First-principles data

compound; symmetry; theory; result
orthorhombic europium zinc hydride (EuZnH4); Pnma; DFT (r2SCAN); "5d-projected electron count per Eu site in the occupied bands 1.6; europium 5d band centre (filled states only, valence band top at zero) -4.73 eV; 4f-projected electron count per Eu site in the occupied bands 6.9; europium 4f band centre (filled states only, valence band top at zero) -0.20 eV; 3d-projected electron count per Zn site in the occupied bands 9.9; zinc 3d band centre (filled states only, valence band top at zero) -8.23 eV"
YIrAl; Pnma; DFT (r2SCAN); "4d-projected electron count per Y site in the occupied bands 2.0; centre of gravity of the occupied Y 4d states with respect to the Fermi energy -2.71 eV; 5d-projected electron count per Ir site in the occupied bands 8.2; centre of gravity of the occupied Ir 5d states with respect to the Fermi energy -2.73 eV; 3p-projected electron count per Al site in the occupied bands 2.1; centre of gravity of the occupied Al 3p states with respect to the Fermi energy -3.21 eV"